Simulation summary

Q: What does r²SCAN give for Ca4P7Rh8 (P21/m, monoclinic)?
A: The states at the Fermi level is 0.44 per eV per atom.

Q: What does r²SCAN give for CoNi14As (Amm2)?
A: The states at the Fermi level is 1.07 per eV per atom.